DFT results

At the r²SCAN level, BiBSe3O9 in P2_1/c, no. 14 shows a formation energy per atom of -1.22 eV per atom. At the r²SCAN level, Ba2CdTe3 in Pnma shows a formation energy per atom of -1.59 eV per atom. At the r²SCAN level, CuAlTe2 in I-42d shows a formation energy per atom of -0.43 eV per atom. According to GGA-PBEsol, In2B2As3Sb in Fmm2, no. 42 has a formation energy per atom of 0.26 eV per atom. At the r²SCAN level, CaPd3P in P4/nmm, no. 129 shows a formation energy per atom of -0.85 eV per atom. At the rVV10 level, TaNbNi in Cmmm, no. 65 shows a formation energy per atom of -0.10 eV per atom. According to MS2, Sc3Zn4Sn2 in P-62m, no. 189 (remark: doubtful: it includes the strain energy of another functional's geometry) has a formation energy per atom of -0.48 eV per atom. According to DFT-LDA, ordered AlP0.25Sb0.75 in R3m, no. 160 has a formation energy per atom of -0.25 eV per atom. At the HSE level, CsZnIrCl6 in P312 (remark: doubtful: it includes the strain energy of another functional's geometry) shows a formation energy per atom of -1.21 eV per atom. According to PET-MAD-S 1.6 (machine-learned potential), Ti3ZnN2 in P6_3/mmc, no. 194 has a formation energy per atom of -1.45 eV per atom. At the r²SCAN level, ScAgAu2Zn2 in P-3m1, no. 164 shows a formation energy per atom of -0.44 eV per atom. At the SG4 level, CaCuSbTe3 in P2_1/m, no. 11 shows a formation energy per atom of -0.54 eV per atom. According to r²SCAN, TiRhAuZn in P4mm, no. 99 has a formation energy per atom of -0.54 eV per atom. At the r²SCAN+rVV10 level, GaMoTe2 in F-43m, no. 216 shows a formation energy per atom of -0.09 eV per atom. According to r²SCAN, Mg6Si2N in Fm-3m has a formation energy per atom of -0.28 eV per atom. According to r²SCAN+rVV10, GeBr2F2 in C2/c, no. 15 has a formation energy per atom of -1.60 eV per atom. According to r²SCAN, KS2AtO8 in C2/m has a formation energy per atom of -1.35 eV per atom. At the HSE level, Hg5S2Se2Te in C2/m, no. 12 (remark: doubtful: it includes the strain energy of another functional's geometry) shows a formation energy per atom of -0.07 eV per atom. At the r²SCAN+rVV10 level, C16H12ClFO3S in P-1 shows a formation energy per atom of -0.23 eV per atom. According to GGA-PBEsol, BeHgSiGeAs4 in I-4, no. 82 (1 + 1 superlattice) has a formation energy per atom of -0.05 eV per atom. According to MACE-MPA-0 (machine-learned potential), Ti5Al2CN2 in R-3m, no. 166 has a formation energy per atom of -1.13 eV per atom. At the HSE06+D3(BJ) level, TlIn3H4Te4 in P1 shows a formation energy per atom of -0.16 eV per atom. At the AM05 level, ReTiB2 in Amm2, no. 38 shows a formation energy per atom of -0.78 eV per atom. At the r²SCAN level, RhTi6N4 in Cmcm, no. 63 shows a formation energy per atom of -1.61 eV per atom.